Computed values

When orthorhombic InLaO$_{3}$ is calculated with HSE06, the unit cell volume is 279.8 Å³ and the number of formula units Z is 4.
We ran r2SCAN+U on Ca$_{2}$MnO$_{4}$ (I4/mmm) and found that its volume of the unit cell (Z = 2) is 161.0 Å³ and its volume per atom is 11.50 Å³.
We ran PBE on Ag5Bi (R32) and found that its unit cell volume (hexagonal axes) is 360.5 Å³ and its number of formula units Z is 3.
We ran LDA on Cs3Sb2I9 (P-3m1) and found that its cell volume V (Z = 1) is 582.1 Å³.
We ran r2SCAN on Cs$_{3}$Er$_{2}$F$_{9}$ (R3m) and found that its unit cell volume (hexagonal axes, 42 atoms) is 878.6 Å³.
When KO$_{3}$V (Pbcm) is calculated with r2SCAN, the conventional cell volume is 313.4 Å³ and the number of formula units Z is 4.
We ran WC on hcp Pb (P6$_{3}$/mmc) and found that its cell volume V is 61.29 Å³ and its number of atoms in the cell is 2.
We ran r2SCAN+rVV10 on AcCaLiSe$_{3}$ (P2$_{1}$/m) and found that its volume of the unit cell (12 atoms) is 320.4 Å³.